compound & space group & functional & result \\
\hline
PdCuNa$_{2}$K$_{2}$S$_{4}$ & Cm, monoclinic & PBEsol+DMFT & Sommerfeld coefficient γ 7.45 mJ/(mol K²) \\
Al$_{3}$Pd$_{2}$Co & P$\bar{3}$m1, trigonal & PET-OMAD-S (machine-learned potential) & directionally averaged linear coefficient of thermal expansion (CTE) at room temperature 13.04 ppm/K; overall Grueneisen parameter (T = 300 K) 2.234; constant-pressure heat capacity at room temperature 140.10 J/(mol K); entropy at 298.15 K 178.62 J/(mol K) \\
KAlF4 & P21/m & DFT-r2SCAN & vibrational entropy S$_{vib}$ at T = 50 K 10.2 J/(mol K); vibrational entropy S$_{vib}$ at T = 100 K 35.4 J/(mol K); vibrational entropy S$_{vib}$ at T = 200 K 89.4 J/(mol K); vibrational entropy S$_{vib}$ at T = 298 K 133.2 J/(mol K); vibrational entropy S$_{vib}$ at T = 600 K 225.6 J/(mol K); vibrational entropy S$_{vib}$ at T = 1000 K 299.4 J/(mol K) \\
ScYF$_{6}$ & P2$_{1}$/m, monoclinic & PET-MAD, harmonic, on a structure that the potential relaxed and DFT didn't & edge ratio ν$_{high}$/ν$_{low}$ of the lowest-lying vibrational band gap predicted by an ML potential (1 for a gapless spectrum) 1; zero-point energy from a machine-learned potential 53.1 meV per atom; vibrational contribution to the entropy at T = 298 K (ML potential) 176.0 J/(mol K) \\
Hf$_{6}$Si$_{2}$P & P$\bar{6}$2m, hexagonal & DFT-r2SCAN & energy above hull (E$_{hull}$) 40 meV per atom; E$_{coh}$ 6.51 eV per atom; total DOS at the Fermi energy 0.22 per eV per atom; Sommerfeld constant without mass enhancement 4.59 mJ/(mol K²); crystallographic density D$_{x}$ 11.59 g cm⁻³; energy of formation including the spin-orbit interaction -0.854 eV per atom \\
Cu2AlBSe4 & I-4 & DFT-r2SCAN & Cv (T = 50 K) 52.0 J/(mol K); Cv (T = 100 K) 108.0 J/(mol K); Cv (T = 200 K) 157.6 J/(mol K); Cv (T = 298 K) 176.8 J/(mol K); Cv (T = 600 K) 192.8 J/(mol K); Cv (T = 1000 K) 196.8 J/(mol K) \\
LaGa4 & I4/mmm & DFT-r2SCAN & energy above hull (E$_{hull}$) 1 meV per atom; E$_{coh}$ 3.62 eV per atom; total DOS at the Fermi energy 0.30 per eV per atom; Sommerfeld constant without mass enhancement 3.50 mJ/(mol K²); crystallographic density D$_{x}$ 6.78 g cm⁻³ \\
SrPd2Sn2 & C2/m & DFT-r2SCAN & energy above hull (E$_{hull}$) 11 meV per atom; E$_{coh}$ 4.04 eV per atom; total DOS at the Fermi energy 0.37 per eV per atom; Sommerfeld constant without mass enhancement 4.40 mJ/(mol K²); crystallographic density D$_{x}$ 7.47 g cm⁻³; energy of formation including the spin-orbit interaction -0.732 eV per atom \\
CoIr$_{2}$W & Ama2, orthorhombic & PBEsol+DMFT & Sommerfeld coefficient γ 9.580 mJ/(mol K²) \\
Ni2CuIn & P4/mmm & DFT-r2SCAN & lowest zone-centre optic mode frequency (negative when imaginary) 128.8 cm^-1; directionally averaged linear coefficient of thermal expansion (CTE) at room temperature 13.39 ppm/K; overall Grueneisen parameter (T = 300 K) 2.123; constant-pressure heat capacity at room temperature 97.84 J/(mol K); entropy at 298.15 K 133.28 J/(mol K) \\
thiospinel Cr$_{4}$FeCuS$_{8}$ & - & DFT-r2SCAN & Cv (T = 50 K) 45 J/(mol K); Cv (T = 100 K) 148 J/(mol K); Cv (T = 200 K) 267 J/(mol K); Cv (T = 298 K) 308 J/(mol K); Cv (T = 600 K) 339 J/(mol K); Cv (T = 1000 K) 346 J/(mol K) \\
UCs$_{2}$O$_{2}$Se$_{2}$ & C2/m, monoclinic & r2SCAN+rVV10 & vibrational entropy S$_{vib}$ at T = 50 K 53.9 J/(mol K); vibrational entropy S$_{vib}$ at T = 100 K 123.2 J/(mol K); vibrational entropy S$_{vib}$ at T = 200 K 217.0 J/(mol K); vibrational entropy S$_{vib}$ at T = 298 K 277.9 J/(mol K); vibrational entropy S$_{vib}$ at T = 600 K 392.7 J/(mol K); vibrational entropy S$_{vib}$ at T = 1000 K 480.2 J/(mol K) \\
NiFe2S4 & Fd-3m & DFT-r2SCAN & energy above hull (E$_{hull}$) 67 meV per atom; E$_{coh}$ 4.16 eV per atom; total DOS at the Fermi energy 0.39 per eV per atom; Sommerfeld constant without mass enhancement 6.37 mJ/(mol K²); crystallographic density D$_{x}$ 4.75 g cm⁻³ \\
Ga$_{2}$ZnAgSc$_{4}$ & R$\bar{3}$m, rhombohedral & DFT-r2SCAN & energy above hull (E$_{hull}$) 13 meV per atom; E$_{coh}$ 3.79 eV per atom; total DOS at the Fermi energy 0.68 per eV per atom; Sommerfeld constant without mass enhancement 12.88 mJ/(mol K²); crystallographic density D$_{x}$ 5.39 g cm⁻³ \\
Rh$_{5}$Sc$_{2}$B$_{4}$ & Fmmm, orthorhombic & DFT-r2SCAN & energy above hull (E$_{hull}$) 47 meV per atom; E$_{coh}$ 6.16 eV per atom; total DOS at the Fermi energy 0.33 per eV per atom; Sommerfeld constant without mass enhancement 8.6 mJ/(mol K²); crystallographic density D$_{x}$ 7.65 g cm⁻³ \\
Sr$_{2}$MnO$_{6}$H$_{6}$ & P2$_{1}$/c, monoclinic & r2SCAN+U & vibrational entropy S$_{vib}$ at T = 50 K 20 J/(mol K); vibrational entropy S$_{vib}$ at T = 100 K 72 J/(mol K); vibrational entropy S$_{vib}$ at T = 200 K 178 J/(mol K); vibrational entropy S$_{vib}$ at T = 298 K 264 J/(mol K); vibrational entropy S$_{vib}$ at T = 600 K 453 J/(mol K); vibrational entropy S$_{vib}$ at T = 1000 K 609 J/(mol K) \\